Calculated properties

When the (0001) surface plane of trigonal potassium hexachloroniobate(IV) (K2NbCl6) (space group P-3m1, No. 164) (11.3 Å thick film) is calculated with DFT-PBEsol, the workfunction is 4.0 eV.
We ran DFT-r2SCAN on the (01-12) surface plane of rhombohedral FeNiO8P2 (space group R3, No. 146) (O-terminated, with O and O beneath) and found that its workfunction is 8.2 eV.
When the (10-10) surface of MgHf3N4 (space group P63/mmc) is calculated with DFT-r2SCAN, the workfunction is 2.9 eV.
We ran AM05 on the (010) surface plane of orthorhombic HfNb11 (space group Cmmm, No. 65) (7.0 Å thick film) and found that its workfunction is 4.1 eV.
When the (11-20) surface plane of rhombohedral HfN4TiV2 (space group R3m, No. 160) (4.5 Å thick film) is calculated with DFT-HSE06, the workfunction is 3.3 eV.
We ran DFT-r2SCAN on the (100) surface plane of orthorhombic CoNiSi4 (space group Pmmn, No. 59) (5.6 Å thick film) and found that its workfunction is 5.0 eV.
When a (10-10)-oriented film of AlAs2Zr6 (thickness: approx. 13 Å, indexing: ordered cell) is calculated with DFT-r2SCAN, the workfunction is 3.5 eV.
When the (110) surface plane of tetragonal Pd2Pt3 (space group I4/mmm, No. 139) (3.9 Å thick film) is calculated with DFT-HSE06, the workfunction is 5.5 eV.